Simulation summary

crystal; space group; experimental value; functional; result
hafnium titanium tantalum nitride (Hf2TiTaN); P4/mmm, #123; -; DFT (r2SCAN); "ε2 at 0.5 eV excluding the intraband (Drude) term 42; ε2 at 0.75 eV excluding the intraband (Drude) term 37; ε2 at 1 eV excluding the intraband (Drude) term 30; ε2 at 1.25 eV excluding the intraband (Drude) term 28; ε2 at 1.5 eV excluding the intraband (Drude) term 26; ε2 at 2 eV excluding the intraband (Drude) term 21"
wurtzite magnesium telluride; -; formation enthalpy -208 kJ/mol, or -1.08 eV/atom (wurtzite (B4), 298 K); MACE-MPA-0 (a learned potential that was trained on PBE), at its own relaxed structure and not DFT's; E_form -0.9 eV/atom
Sb3Te2; R-3m, #166; -; DFT-PBEsol; E_form 0.0 eV/atom
thallium silver uranium selenide (Tl3AgU2Se6); C2/m, #12; -; hybrid DFT (HSE06); computed Eg 1.7 eV
VCrC; P3m1; -; DFT (r2SCAN); total magnetic moment per atom 0.0 Bohr magnetons per atom
Pbcn Mo2C(010) on Fm-3m Al(110); -; -; r²SCAN+rVV10; "interface separation energy 3.77 J/m^2; shortest film–substrate distance 1.96 Å; work function difference (Mo2C minus Al) 0.24 eV"
ordered K0.4Na0.6H; C2/m, #12; -; BEEF-vdW; E_form -0.2 eV/atom
Ba4Fe3S6F4; Pnma, #62; -; DFT (r2SCAN); "electron DOS effective mass 14 m₀; conduction band effective density of states Nc at 300 K 1.3e+21 cm^-3; CB1–CB2 separation within the CBM spin channel 0.00 eV; effective mass of a hole (m*h) 4.3 m₀; density-of-states mass md* for holes 6.1 m₀; NV (300 K) 3.8e+20 cm^-3"